Simulation summary

At the BEEF-vdW level, the (101) surface of Nb4VGa3 in I4/mcm (4.4 Å film) (remark: doubtful: it includes the strain energy of another functional's geometry) shows a surface energy of 2.0 J/m2.
According to HSE06, Au1 O1 S1 Y1 in Cmme, orthorhombic has a theoretical band gap of 1.2 eV.
According to HSE06, Bi1 C2 Ga1 Sc4 in P-6m2, hexagonal has an elastic constant C33 of 192.3 GPa, an elastic constant C44 of 53.35 GPa, a Poisson's ratio (Hill average) of 0.229, a longitudinal speed of sound in a polycrystal of 5.756 km/s, a transverse speed of sound in a polycrystal of 3.411 km/s and an elastic Debye temperature of 429.5 K.
At the r²SCAN+rVV10 with HSE06 band edges level, an As-site vacancy in As1 In3 P2 in Cc, monoclinic (remark: further charges may be stable) shows an emission width at 300 K (hole capture at charge -1) of 0.27 eV.
At the r²SCAN+rVV10 level, ordered Cs0.6Na0.4Cl in Immm, orthorhombic shows an energy above hull of 24 meV/atom, a cohesive energy of 3.36 eV/atom and a density of 3.36 g/cm³.
At the r²SCAN level, thiospinel FeRh2S4 shows a highest mode slope of 3.0 cm-1/GPa, a highest mode Gruneisen parameter of 0.87, a least Gruneisen parameter of modes from 50 cm-1 of -0.2 and a bulk modulus of 105 GPa.
At the HSE06 level, Bi3 Cu1 Hf2 in P-4m2, tetragonal shows a volume of 24 Å³/atom.
According to r²SCAN+rVV10 with HSE06 band edges, LaInO3(001) [Pnma] deposited on SrZrO3(110) [Pm-3m] has a valence offset (film less substrate) of 0.40 eV and a conduction offset (film less substrate) of -0.10 eV.
At the r²SCAN level, Fe3 Ni1 in I4/mmm, tetragonal shows a field gradient Vzz (Ni) of 1.79 ×10²¹ V/m², a field gradient's asymmetry (Ni) of 0.00, a quadrupole coupling size (Ni) of 7.00 MHz and a highest NQR line (Ni) of 3.50 MHz.
At the r²SCAN+U shifted to the HSE06 gap level, Cu5MnF12 in C2/m shows a refractive index at 589 nm (at 10° from c) of 1.94, a refractive index at 589 nm (along b) of 1.95 and a refractive index at 589 nm (at 15° from a) of 2.07.
At the vdW-DF2 level, NbSb6O12 in R-3 shows a density of states within about 0.4 eV of the Fermi level of 0.350 states/eV per atom.
According to r²SCAN, Pt1 Si1 Sm1 in I41md, tetragonal has a states at the Fermi level of 0.62 per eV per atom.